First-principles data

Formula	Space group	Method	Remark	Magnetic moment per formula unit [μB]
Be2 Cu1 Ga1 Se4	I-4	HSE06	-	0.00
Si1 Ta1 Ti1	Fmmm	r2SCAN	-	0.00
Ga1 Ni1 Rh1 Zn1	F-43m	r2SCAN	-	0.00
Be26 O27 Zn1	F-43m	r2SCAN	-	0.00
I1 S1 Sm1	R-3m	rev-vdW-DF2	4f moments left out	0.00
Ir2 Mn1 Zn1	Fm-3m	AM05	not the ground state	3.12
ErSeBr	Pmmn	LDA	not the ground state	2.96
Cr1 Fe1 Mn2 Zr2	C2/m	PBEsol	doubtful; another spin order may be lower	2.65
Ca1 Mo2 O4	I41/amd	AM05	-	0.00
Co1 Fe6 Ge1	C2/m	HISS	another spin order may be lower	19.08
K1 Si1	I41/acd	r2SCAN+rVV10	-	0.00
Be1 Cd2 Hg1 O4	Pmn21	r2SCAN	-	0.00
Al1 O3 Sc1	R3c	LDA	-	0.00
rock-salt MgO	-	r2SCAN	-	0.00
Bi9 In9 Pb2	Pmm2	r2SCAN	-	0.00
Bi3 Mn1 Ni2 S6	C2/m	r2SCAN	another spin order may be lower	6.11
In2 Mg1 P4 Sn1	I-42m	r2SCAN+rVV10	-	0.00
Sb1 Sc2 Y1	Cmcm	PBEsol	-	0.00
La2RuAlO6	P4/mmm	WC	doubtful	0.00
Ba1 O32 Sr7 Ti12	Cm	HSE06	-	0.00
Mn2ZnN	C2/m	r2SCAN	-	0.00
Zr2SBr2	R-3m	r2SCAN+D3	-	0.00
As1 Bi1 O3	P21/c	HSE06+D3	-	0.00
Cd1 In1 P1 Se1	R3m	r2SCAN+rVV10	-	0.00